Compound & Symmetry & Method & Cell volume per atom [A^3/atom] \\
\hline
CeYAc$_{2}$O$_{6}$ & P2$_{1}$/c, no. 14 & r²SCAN+U & 16.8 \\